Formula  Symmetry  Case  Theory  Result
K2PbMnCl6  C2/m  -  r2SCAN+U+rVV10  magnitude of the spin contribution to the manganese magnetic moment in the presence of SOC 4.48 μ_B
Pb–BeTe(001) interface  -  -  r2SCAN meta-GGA  interfacial energy γ 0.40 J/m2
orthorhombic FeCo2BeSi2  Cmmm  (100) surface  r2SCAN meta-GGA  WF 4.92 eV
tetragonal TiZn2Si  P4/mmm  -  GGA-PBEsol  bulk modulus K 130 GPa